Calculated properties

monoclinic Hf2Zr4Sn3C3 (C2/c); r²SCAN; energy above hull 5 meV/atom; cohesive energy 6.54 eV/atom; states at Fermi level 0.37 per eV per atom; unenhanced Sommerfeld coefficient 10.4 mJ/(mol K²); density 8.65 g/cm³; formation energy with spin-orbit coupling -0.866 eV/atom
monoclinic ordered Mg0.5Zn1.5Rh (P21/m); PBEsol+DMFT; electronic heat capacity coefficient γ 2.919 mJ/(mol K²)